Computed values

r²SCAN gives D03 FeCo<sub>3</sub> a theoretical density of 8.64 g/cm3, an energy relative to the most stable decomposition products of 29 meV/atom, a cohesive energy of 4.79 eV/atom and a total DOS at the Fermi energy of 0.89 per eV per atom.
r2SCAN+rVV10 gives amorphous Si70Al15Sr15 oxide (remark: a learned potential made the glass) a mass per unit volume of 2.68 g/cm3.
r²SCAN predicts that corundum-type Ir<sub>2</sub>O<sub>3</sub> has a theoretical density of 13.06 g/cm3, an energy relative to the most stable decomposition products of 375 meV/atom and a cohesive energy of 5.03 eV/atom.
r2SCAN+rVV10 gives Ba<sub>4</sub>PdSe<sub>3</sub> in #187 a theoretical density of 5.24 g/cm3, an energy relative to the most stable decomposition products of 54 meV/atom and a cohesive energy of 4.56 eV/atom.
r²SCAN predicts that Y2CdN in Cmcm has a theoretical density of 6.26 g/cm3, an energy relative to the most stable decomposition products of 65 meV/atom, a cohesive energy of 4.64 eV/atom and a total DOS at the Fermi energy of 0.45 per eV per atom.
r²SCAN predicts that Ca<sub>2</sub>CuGa<sub>7</sub> in #115 has a theoretical density of 5.54 g/cm3.
r²SCAN predicts that Sc<sub>8</sub>Al in #139 has a theoretical density of 3.00 g/cm3.
r2SCAN+rVV10 predicts that Ga<sub>3</sub>Al<sub>6</sub>Sb<sub>5</sub>As<sub>4</sub> in #44 has a theoretical density of 4.55 g/cm3, an energy relative to the most stable decomposition products of 28 meV/atom and a cohesive energy of 3.57 eV/atom.
r2SCAN+rVV10 gives Fe<sub>2</sub>Ga<sub>2</sub>Te<sub>5</sub> in #81 a theoretical density of 5.77 g/cm3, an energy relative to the most stable decomposition products of 24 meV/atom, a cohesive energy of 3.39 eV/atom and a total DOS at the Fermi energy of 0.09 per eV per atom.
r²SCAN gives Mg<sub>3</sub>Sb<sub>2</sub>O<sub>8</sub> in #64 a theoretical density of 4.777 g/cm3, a mean distance to the closest neighbouring atom of 1.923 Å, a unit cell dimension a of 6.141 Å, a cell parameter along the b axis of 11.73 Å, a cell parameter along the c axis of 8.580 Å and an average distance from the Sb site to its 4 nearest neighbors of 1.891 Å.
r2SCAN+rVV10 predicts that Al2RhSe5 in Pm has a theoretical density of 4.78 g/cm3, an energy relative to the most stable decomposition products of 33 meV/atom, a cohesive energy of 4.14 eV/atom and a total DOS at the Fermi energy of 0.14 per eV per atom.
r2SCAN+rVV10 gives MgAs<sub>2</sub> in #14 a theoretical density of 3.64 g/cm3, an energy relative to the most stable decomposition products of 87 meV/atom and a cohesive energy of 3.02 eV/atom.